Computed values

monoclinic PdSnSe3 in C2/m; r2SCAN+rVV10; average distance between Se and its 2 nearest neighbours 2.491 Å